We ran BEEF-vdW on Ir3Cu (P4/mmm) and found that its minimum optical phonon frequency ω$_{min}$ at the Γ point (imaginary modes negative) is 102.3 cm⁻¹.